Simulation summary

Crystal  Space group  Theory  Remark  Result
orthorhombic Fe2Ni intermetallic  Pnma, #62  EAM (force field)  doubtful: it relaxed to a cell whose proportions differ from the given one's by over 8%  unit cell volume 132.1 Å³; number of formula units Z 4; volume per atom 11.01 Å³
orthorhombic SnPb2Mg2Se2Te3  Imm2, #44  DFT (PBEsol)  -  unit cell volume 563.0 Å³; number of formula units Z 2
rhombohedral CrB2 (chromium diboride)  R-3m, #166  hybrid DFT (HSE06)  -  unit cell volume (hexagonal axes, 18 atoms) 136.4 Å³
Zn6MoWN8  Pm  rev-vdW-DF2  -  unit cell volume 199.1 Å³; number of formula units Z 1
rhombohedral Zr4CN2S2  R-3m, #166  DFT (PBE)  -  unit cell volume (hexagonal axes, 27 atoms) 409.9 Å³
tetragonal HfTi2InC (hafnium titanium indium carbide)  P4/mmm, #123  hybrid DFT (HSE06)  -  unit cell volume 80.41 Å³; number of atoms in the cell 5
trigonal BaSbAs  P3m1, #156  SevenNet-l3i5 (machine-learned potential)  doubtful  unit cell volume (3 atoms) 100.4 Å³
Nb2CSn MAX phase  -  PET-OMAD-S (machine-learned potential)  -  unit cell volume 124.4 Å³; number of formula units Z 2; volume per atom 15.55 Å³
tetragonal Mo10CuRhAl4 intermetallic  I-42m, #121  DFT (r2SCAN)  -  unit cell volume (Z = 2) 479.5 Å³
CoPb  P4/nmm  DFT (r2SCAN)  -  unit cell volume 420.0 Å³; number of atoms in the cell 20
Cs2AcLaSe2S2  P2/m  r2SCAN+SOC  -  unit cell volume 288.1 Å³; number of atoms in the cell 8
tetragonal Mn4Fe5 intermetallic  P4/nmm, #129  DFT (r2SCAN)  -  unit cell volume 468.4 Å³; number of formula units Z 4
Zr4TaN4  I4/m  DFT (r2SCAN)  -  unit cell volume 232.9 Å³; number of atoms in the cell 18
Sc4FePd2Zn  R-3m  PET-OMat-S (machine-learned potential)  -  unit cell volume (hexagonal axes, 24 atoms) 422.7 Å³
hexagonal H4AsF  P63mc, #186  DFT (PBEsol)  doubtful  unit cell volume (12 atoms) 300.2 Å³
cubic Mn8Co4SiGe3  P-43m, #215  DFT (r2SCAN)  -  unit cell volume 208.0 Å³; number of atoms in the cell 16; volume per atom 13.00 Å³
PbZrO3  R3c  DFT (LDA)  -  unit cell volume (hexagonal axes) 411.6 Å³; number of formula units Z 6
monoclinic Hg2Ge2SeS  P21/m, #11  DFT (PBEsol)  -  unit cell volume 283.5 Å³; number of formula units Z 2; volume per atom 23.62 Å³
tetradymite (Bi2Te2S)  R-3m, #166  HSE06+D3  -  unit cell volume (hexagonal axes) 469.8 Å³; number of formula units Z 3
tetragonal ThPa3Co4Sn4 intermetallic  I-42m, #121  DFT (PBEsol)  -  unit cell volume 508.1 Å³; number of atoms in the cell 24
hexagonal CrFeGe (chromium iron germanide)  P-62m, #189  DFT (r2SCAN)  -  unit cell volume (9 atoms) 123.7 Å³
tetragonal NbIrAl2 intermetallic  I-4m2, #119  MACE-MPA-0 (machine-learned potential)  -  unit cell volume 123.7 Å³; number of atoms in the cell 8; volume per atom 15.46 Å³
Mo  Im-3m  DFT (PBEsol)  -  unit cell volume 30.64 Å³; number of atoms in the cell 2
rhombohedral Pb2MnTeO6  R3, #146  r2SCAN+U  -  unit cell volume (hexagonal axes) 402.6 Å³; number of formula units Z 3
cubic BeMg3S4 (beryllium magnesium sulfide)  P-43m, #215  DFT (LDA)  -  unit cell volume 157.1 Å³; number of atoms in the cell 8
orthorhombic arsenic pentoxide  -  HSEsol  -  unit cell volume 335.2 Å³; number of formula units Z 4; volume per atom 11.97 Å³
Sc8C2N2Se3S  C2/m  SevenNet-l3i5 (machine-learned potential)  -  unit cell volume 505.2 Å³; number of formula units Z 2; volume per atom 15.79 Å³
tetragonal Sc2TiAlO6 (scandium titanium aluminum oxide)  P4/mmm, #123  DFT (PBE)  -  unit cell volume 106.0 Å³; number of formula units Z 1
ScGe2  Cmcm  DFT (r2SCAN)  -  unit cell volume 220.6 Å³; number of atoms in the cell 12
monoclinic Cd3Te2Se  Cm, #8  DFT (r2SCAN)  -  unit cell volume 793.4 Å³; number of formula units Z 4; volume per atom 33.06 Å³
rhombohedral LiZnH3 (lithium zinc hydride)  R-3c, #167  r2SCAN+D3(BJ)  -  unit cell volume (hexagonal axes) 276.5 Å³; number of atoms in the cell 30
tetragonal U2Fe2Sn intermetallic  P4/mbm, #127  DFT (PBEsol)  -  unit cell volume (10 atoms) 170.5 Å³; volume per atom 17.05 Å³